## F6GaMo in R-3, #148, at a temperature of 600 K
r2SCAN+U results
frequency below which heat is carried (50%): 64 cm-1
frequency below which heat is carried (90%): 174 cm-1

## YbCuW2O8 in P2/c, at 600 K
DFT-r2SCAN results
frequency below which heat is carried (50%): 50 cm-1
frequency below which heat is carried (90%): 290 cm-1